formula & symmetry & functional & remark & magnetic moment [μB/formula unit] \\
\hline
Cd3As2 & Ia-3 & r2SCAN+rVV10 & - & 0.00 \\
LS2 & Ccc2 & r2SCAN & - & 0.00 \\
InAlTeO$_{6}$ & R3 & HSE06 & - & 0.00 \\
Ra2AgO3 & P-1 & r2SCAN & the magnetic order is undecided & 0.00 \\
BeAs$_{2}$O$_{6}$ & P-31m & r2SCAN & - & 0.00 \\
LaAcBiI5 & C2/m & r2SCAN+D4 & - & 0.00 \\
FeGaF5 & C2/m & r2SCAN+U & - & 0.00 \\
Cu$_{3}$FeS$_{4}$ & I-42m & r2SCAN & - & 3.03 \\
MnRh$_{3}$Pt$_{12}$ & P4/mmm & r2SCAN & - & 0.28 \\
trihafnium tetranitride & P-43m & PBE & - & 0.00 \\
TaCo$_{3}$ & I4/mmm & PBEsol & - & 2.03 \\
Co$_{2}$PtSiGe & Amm2 & PBEsol & - & 0.00 \\
CrSiS$_{3}$ & R-3 & r2SCAN+rVV10 & - & 0.00 \\
KMn$_{2}$O(HPO$_{4}$)(PO$_{4}$) & P2$_{1}$/m & r2SCAN+U & - & 8.00 \\
AmGeO & R-3m & r2SCAN & - & 0.00 \\
Sr2TeBr2 & P-3m1 & r2SCAN+rVV10 & - & 0.00 \\
NaMgSb & F-43m & r2SCAN & - & 0.00 \\
Nb$_{5}$S & Amm2 & PBE & - & 0.00 \\
LiEuPSe$_{4}$ & Ama2 & HSE06 & in its own antiferromagnetic order & 0.00 \\
Y$_{5}$FeSb$_{3}$ & P6$_{3}$/mcm & r2SCAN & - & 0.12 \\
BaAl2H8 & P4/mnc & r2SCAN & - & 0.00 \\
β-bismuth(III) fluoride & - & r2SCAN+D4 & - & 0.00 \\
AgCu4ZnO8 & I-4m2 & r2SCAN & - & 0.00 \\
Mn3Ga2Al & Cmmm & PBEsol & other calculations of this phase find no net moment & 7.06 \\
Zr6CoAl2 & P-62m & r2SCAN & the magnetic order is undecided & 1.22 \\
cubic perovskite EuNbO$_{3}$ & - & LDA & - & 6.83 \\
Mg$_{3}$MnS$_{4}$ & P2/c & r2SCAN & - & 0.00 \\
CaFe$_{2}$Sb$_{2}$(PO$_{4}$)$_{5}$(SO$_{4}$) & P1 & r2SCAN+U & the magnetic order is undecided & 9.00 \\
lead fluoride iodide & P4/nmm & HSE06+D3 & - & 0.00 \\
RuWO4 & Cmm2 & r2SCAN+rVV10 & - & 0.00 \\
Ba$_{7}$Ge$_{2}$S$_{6}$ & Imm2 & r2SCAN & - & 0.00 \\
vanadia & Fdd2 & r2SCAN+U & - & 0.00 \\